{"formula": "FeB", "sg": "Cmcm", "xc": "DFT (PBEsol)", "cell volume (Z = 4) [Å³]": 61.98, "volume per atom [Å³]": 7.748}
{"formula": "GaAlSb2", "sg": "P3m1, no. 156", "xc": "PBEsol+D3", "cell volume [Å³]": 115.6, "number of formula units Z": 1}
{"formula": "B33 HfNi", "sg": "Cmcm, no. 63", "xc": "DFT (PBE)", "cell volume (Z = 4) [Å³]": 130.2}
{"formula": "TiV2Tc2Ru", "sg": "Cmmm, no. 65", "xc": "r2SCAN meta-GGA", "cell volume (12 atoms) [Å³]": 166.3}
{"formula": "RbPdF6", "sg": "R-3m, no. 166", "xc": "PET-MAD-S 1.6 (machine-learned potential)", "cell volume (hexagonal axes) [Å³]": 378.4, "number of atoms in the cell": 24, "volume per atom [Å³]": 15.77}
{"formula": "ScNbIn", "sg": "I4mm, no. 107", "xc": "r2SCAN meta-GGA", "cell volume (Z = 2) [Å³]": 125.0}
{"formula": "Pb2CdSnTe4", "sg": "P4mm", "xc": "r2SCAN+SOC", "cell volume [Å³]": 260.5, "number of atoms in the cell": 8}
{"formula": "Sn2GeC7", "sg": "Imm2, no. 44", "xc": "r2SCAN meta-GGA", "cell volume (20 atoms) [Å³]": 234.5}